Calculated properties

formula & space group & case & functional & remark & result \\
\hline
TlMnPuCl6 & P-31c & - & r²SCAN+U+rVV10 & - & site moments (Mn) 4.49 μB; site moments (Pu) -4.70 μB; site moments (Cl) 0.04 μB \\
3C-Ag(110) deposited on orthorhombic BiInO₃(100) & - & - & r²SCAN+rVV10 & - & shortest distance across 2.24 Å; interface dipole -0.282 eV \\
Bi₂SnPd₆ & Pnma & - & r²SCAN+rVV10 & - & lowest optical vibration at Γ -13 cm⁻¹; highest vibration at Γ, without the longitudinal shift 195 cm⁻¹ \\
Fe5Ir & Cmmm & (110) surface, ending in Fe over Fe, Fe and Ir & DFT-r2SCAN & - & work function 3.89 eV \\
BaCd₂As₂O₈ & R3̄ & - & DFT-r2SCAN & - & electrons per atom (filled shells, As 4p) 1.2; band centre from the valence band top (filled shells, As 4p) -4.31 eV; electrons per atom (filled shells, O 2p) 5.1; band centre from the valence band top (filled shells, O 2p) -2.19 eV \\
MnTiBa₂Se₆ & P3̄m1 & - & DFT-PBEsol & not the ground state & density of states within about 0.2 eV of the Fermi level 0.333 states/eV per atom; spin polarisation near the Fermi level -7.36 %; largest spin moment on one atom 2.687 μB \\
VLiHP₂O₇ & P1̄ & - & r²SCAN+U & - & Neel temperature 7.3 K; mean field temperature 33 K; Curie Weiss temperature -28 K; magnon bandwidth 4.2 meV; fastest magnon speed 1.6 km/s; slowest magnon speed 0.92 km/s \\
ZnMgS₂ & Pmc2₁ & - & r²SCAN shifted to the HSE06 gap & - & refractive index at 589 nm (along a) 2.19; refractive index at 589 nm (along b) 2.18; refractive index at 589 nm (along c) 2.19 \\
IrTiHf & Imma & - & DFT-r2SCAN & - & states at Fermi level with spin-orbit coupling 0.72 per eV per atom; cohesive energy with spin-orbit coupling 6.54 eV/atom \\
Ge₂WO₇ & P2₁ & - & r²SCAN+rVV10 & - & magnetic moment 0.00 μB per atom \\
MoₓW₁₋ₓSe₂ (x = 0.75)/MoSTe van der Waals heterostructure & - & - & r²SCAN+rVV10 with HSE06 band edges & - & electron barrier from the lower sheet into the upper -0.404 eV \\
TlTm(100) surface & Pm3̄m & top layer a half layer of Tm, then Tl & DFT-r2SCAN & - & surface energy 1.17 J/m² \\